| compound | space group | theory | result |
|---|---|---|---|
| La₅CuBi₃ | P6₃/mcm | r2SCAN+rVV10 | saturation magnetic polarisation Js 0.11 T; spin polarisation at the Fermi level 4 % |
| TiAg₂Al | P4/mmm | HISS | bulk modulus 98 GPa |